{"formula": "AgScCr₂O₈·2H₂O", "sg": "#2", "xc": "r2SCAN", "average Ag vibrational frequency ωav [cm^-1]": 78, "average Sc vibrational frequency ωav [cm^-1]": 262, "average Cr vibrational frequency ωav [cm^-1]": 439, "average O vibrational frequency ωav [cm^-1]": 420, "average H vibrational frequency ωav [cm^-1]": 1608}
{"formula": "AgHg₂GaS₄", "sg": "#121", "xc": "r2SCAN", "average Ag vibrational frequency ωav [cm^-1]": 67, "average Hg vibrational frequency ωav [cm^-1]": 54, "average Ga vibrational frequency ωav [cm^-1]": 177, "average S vibrational frequency ωav [cm^-1]": 249}
{"formula": "CaVF4", "sg": "I41md", "xc": "r²SCAN+U", "average Ca vibrational frequency ωav [cm^-1]": 243, "average V vibrational frequency ωav [cm^-1]": 251, "average F vibrational frequency ωav [cm^-1]": 274}
{"formula": "Ag₂MnInSe₄", "sg": "#82", "xc": "r²SCAN+rVV10", "average Ag vibrational frequency ωav [cm^-1]": 81, "average Mn vibrational frequency ωav [cm^-1]": 176, "average In vibrational frequency ωav [cm^-1]": 117, "average Se vibrational frequency ωav [cm^-1]": 140}
{"formula": "SnP2N4", "sg": "Cmm2", "xc": "r2SCAN", "average Sn vibrational frequency ωav [cm^-1]": 124, "average P vibrational frequency ωav [cm^-1]": 582, "average N vibrational frequency ωav [cm^-1]": 648}
{"formula": "LiEu₂(CN₂)Br₃", "sg": "#227", "xc": "r2SCAN", "average Li vibrational frequency ωav [cm^-1]": 201, "average Eu vibrational frequency ωav [cm^-1]": 85, "average C vibrational frequency ωav [cm^-1]": 852, "average N vibrational frequency ωav [cm^-1]": 570, "average Br vibrational frequency ωav [cm^-1]": 86}
{"formula": "Ca₂LaRuO₆", "sg": "#7", "xc": "r2SCAN", "average Ca vibrational frequency ωav [cm^-1]": 226, "average La vibrational frequency ωav [cm^-1]": 124, "average Ru vibrational frequency ωav [cm^-1]": 263, "average O vibrational frequency ωav [cm^-1]": 393}
{"formula": "Sb₈Se₉S₃", "sg": "#2", "xc": "r²SCAN+rVV10", "average Sb vibrational frequency ωav [cm^-1]": 101, "average Se vibrational frequency ωav [cm^-1]": 129, "average S vibrational frequency ωav [cm^-1]": 205}